{"formula": "V5Al", "sg": "Cmmm", "xc": "PBEsol", "unit-cell volume (Z = 2) [Å³]": 159.5}
{"formula": "NaGeSb", "sg": "P3m1, trigonal", "xc": "WC", "unit-cell volume (Z = 1) [Å³]": 83.64}